| Crystal | Symmetry | Case | Method | Remark | Result | observed |
|---|---|---|---|---|---|---|
| La2CrRhO6 | I4/m, tetragonal | - | DFT-PBE | - | energy of formation -2.39 eV per atom | - |
| yttrium monofluoride | P-3m1, trigonal | - | DFT-PBE | - | density 4.52 g/cm³; energy above competing phases 315 meV/atom; cohesive energy 5.10 eV/atom; states at Fermi level 0.45 per eV per atom | - |
| TaRuN | P4/nmm, tetragonal | - | revTPSS | - | density of states within about 0.2 eV of the Fermi level 0.650 states/eV per atom | - |
| Y3RhSi5 | P-62m, hexagonal | - | the learned potential PET-MAD, at its own relaxed structure and not DFT's | - | volume in a learned potential, at its own relaxed structure 18.51 Å³ per atom; formation energy in a learned potential, at its own relaxed structures -0.723 eV per atom; energy above rivals in a learned potential, at its own relaxed structures 164 meV per atom | - |
| wolframite-type manganese(II) molybdate | P2/c, monoclinic | - | r2SCAN+U | - | density 5.20 g/cm³; energy above competing phases -81 meV/atom | MnMoO4 (α, C2/m): density = 4.05 g/cm³ (297 K, pycnometry) |
| zinc-blende boron monoarsenide | - | +4.5% strain along [111], no Poisson relaxation | DFT-PBEsol | - | hole mass (harmonic mean over directions) 0.240 m_e; energy relative to the unstrained cell 26.72 meV/atom; uniaxial stress, positive in tension 13.50 GPa | - |
| Os2TaGa | Fm-3m, cubic | - | r2SCAN+rVV10 | - | density 17.73 g/cm³; energy above competing phases -118 meV/atom; cohesive energy 7.53 eV/atom; states at Fermi level 0.04 per eV per atom | - |
| TaVH4 | P4/mmm | element: H | PET-OMat, harmonic, on a structure that the potential relaxed and DFT didn't | - | root-mean-square displacement of H along one axis at 298 K by a learned potential 0.128 Å | - |
| NbNiP | Pnma, orthorhombic | - | DFT-r2SCAN | - | net moment 0.00 μB per atom | - |
| Ac2Ni2Br | P-6m2, hexagonal | - | r2SCAN+rVV10 | - | volume 26.4 Å³ per atom | - |
| CaFe4P12 | Im-3, cubic | - | DFT-r2SCAN | - | largest atomic moment 0.42 μB; magnetisation 0.08 T; size of the spin polarisation at Fermi level 83 %; lead of parallel spins over the best other order 5 meV per magnetic atom | - |
| Na2HgO2 | I4/mmm, tetragonal | - | DFT-PBEsol | - | calculated band gap 1.74 eV | - |
| LiBaAgSe2 | P3m1, trigonal | - | r2SCAN+rVV10 | - | volume 25.8 Å³ per atom | - |
| CsZnBr3 | R3m, rhombohedral | - | DFT-HSE06 | - | calculated least direct gap 4.25 eV | - |
| B2NAs | P-4m2, tetragonal | +1.5% axial strain in the [110] direction | DFT-PBEsol | - | lowest optical phonon at the zone centre (negative if imaginary) 303.9 cm⁻¹ | - |
| Y2H3O | P-4m2, tetragonal | - | DFT-r2SCAN | - | density 4.44 g/cm³; energy above competing phases 86 meV/atom; cohesive energy 4.58 eV/atom; states at Fermi level 0.38 per eV per atom | - |
| HfO2: monoclinic HfO2 with 1 N and 1 H added, structure 43bf58 | - | - | DFT-r2SCAN | - | energy from the start -0.43 eV | - |
| Nb2Zr2CN | P4mm | on the lattice of Nb2W2CN | DFT-PBEsol | - | density of states within about 0.2 eV of the Fermi level 0.716 states/eV per atom; Drude plasma energy (mean over directions) 5.551 eV; Drude plasma energy (in the basal plane) 6.253 eV; Drude plasma energy (along c) 3.775 eV; resistivity times mean free path, ρλ (mean over directions) 7.535 10⁻¹⁶ Ω m²; resistivity times mean free path, ρλ (in the basal plane) 6.554 10⁻¹⁶ Ω m² | - |
| wurtzite ZnTe | P63mc | - | rSCAN | doubtful: it includes the strain energy of another functional's geometry | energy of formation -0.55 eV per atom | ZnTe (zincblende, F-43m): formation enthalpy = -119.2 kJ/mol (298 K) |
| Pb2Si2PoO8 | R-3m | - | r2SCAN+rVV10 | - | net moment 0.00 μB per atom | - |
| PdHg2 | P4/mmm, tetragonal | - | r2SCAN+rVV10 | - | volume 21.8 Å³ per atom | - |
| LiC | Immm, orthorhombic | - | DFT-PBEsol | - | lowest optical phonon at the zone centre (negative if imaginary) 290.9 cm⁻¹ | - |
| ScInN2 | R3m, rhombohedral | - | vdW-DF-C09 | - | hole mass (harmonic mean over directions) 0.908 m_e | - |
| GaNbOCl5 | P-1, triclinic | - | r2SCAN+D4 | - | energy of formation -1.69 eV per atom | - |